First-principles data

With r²SCAN, we obtain for WFe5Al2 (I4/mmm) a shear modulus of 66.8 GPa, a Young's modulus of 172 GPa, a Poisson ratio of 0.29, a density of 8.48 g/cm³, a hydrostatic bulk modulus of 131 GPa and a universal anisotropy index of 3.4.
With r²SCAN, we obtain for LaRh2Si (Cmcm) a plasma frequency of 3.21 eV, a rms Fermi velocity of 4.33 ×10⁵ m/s, a resistivity times mean free path of 21.5 ×10⁻¹⁶ Ω m², a lowest plasma frequency of 2.45 eV, a highest plasma frequency of 3.75 eV and a resistivity times mean free path along best axis of 16.2 ×10⁻¹⁶ Ω m².
With r²SCAN, we obtain for GdPtSb (F-43m) a bulk modulus of 105 GPa.
With r2SCAN+U, we obtain for NiSn(PO4)2 (P21/m) (T = 300 K) a frequency below which heat is carried in 100 nm grains (50%) of 79 cm-1 and a frequency below which heat is carried in 100 nm grains (90%) of 170 cm-1.